crystal & space group & method & result \\
\hline
delafossite CuCoO2 & R-3m & r2SCAN+U & field gradient Vzz (Cu) -7.91 ×10²¹ V/m²; field gradient's asymmetry (Cu) 0.00; quadrupole coupling size (Cu) 42.1 MHz; highest NQR line (Cu) 21.0 MHz; field gradient Vzz (Co) 0.31 ×10²¹ V/m²; field gradient's asymmetry (Co) 0.00 \\
ordered CuGaTe0.5S1.5 & C2 & r2SCAN meta-GGA & mean phonon frequency (Cu) 117 cm-1; mean phonon frequency (Ga) 174 cm-1; mean phonon frequency (Te) 130 cm-1; mean phonon frequency (S) 269 cm-1 \\